First-principles data

| Compound | Symmetry | Case | Functional | Result |
|---|---|---|---|---|
| tetragonal As2 Ba4 Pd1 | I$\bar{4}$2d | temperature: 600, bands: hse06, carriers: electrons, doping: 19 | AMSET without the carriers' screening of phonons (r²SCAN's bands fitted to HSE06's, with spin-orbit coupling) | AMSET-predicted Seebeck coefficient α at 600 K for 10¹⁹ cm⁻³ electron doping -396 uV/K; (S²σ)_max (n-type, T = 600 K, AMSET) 10.1 μW/(cm K²); AMSET power factor at 600 K and optimal electron doping along the most favourable axis 26.8 μW/(cm K²); AMSET n-type PF_best/PF_worst at 600 K and the optimal doping for the best axis 15.2; maximum figure of merit zT under electron doping at 600 K using an assumed lattice thermal conductivity 0.47 |
| cubic CsAu (cesium auride) | Fm$\bar{3}$m | temperature: 600, bands: hse06, carriers: electrons, doping: 19 | AMSET without the carriers' screening of phonons (r²SCAN's bands fitted to HSE06's, with spin-orbit coupling) | AMSET-predicted Seebeck coefficient α at 600 K for 10¹⁹ cm⁻³ electron doping -383 uV/K; (S²σ)_max (n-type, T = 600 K, AMSET) 8.2 μW/(cm K²); AMSET power factor at 600 K and optimal electron doping along the most favourable axis 8.2 μW/(cm K²); AMSET n-type PF_best/PF_worst at 600 K and the optimal doping for the best axis 1.0; maximum figure of merit zT under electron doping at 600 K using an assumed lattice thermal conductivity 0.37 |
| monoclinic In2 K1 Se3 Te1 Tl1 | C2 | temperature: 600, bands: hse06, carriers: electrons, doping: 19 | AMSET without the carriers' screening of phonons (r²SCAN's bands fitted to HSE06's, with spin-orbit coupling) | AMSET-predicted Seebeck coefficient α at 600 K for 10¹⁹ cm⁻³ electron doping -378 uV/K; (S²σ)_max (n-type, T = 600 K, AMSET) 10.3 μW/(cm K²); AMSET power factor at 600 K and optimal electron doping along the most favourable axis 16.8 μW/(cm K²); AMSET n-type PF_best/PF_worst at 600 K and the optimal doping for the best axis 2.4; maximum figure of merit zT under electron doping at 600 K using an assumed lattice thermal conductivity 0.41 |
| tetragonal AgInTe$_2$ (silver indium telluride) | I$\bar{4}$2d | temperature: 600, bands: hse06, carriers: electrons, doping: 19 | AMSET without the carriers' screening of phonons (r²SCAN's bands fitted to HSE06's, with spin-orbit coupling) | AMSET-predicted Seebeck coefficient α at 600 K for 10¹⁹ cm⁻³ electron doping -115 uV/K |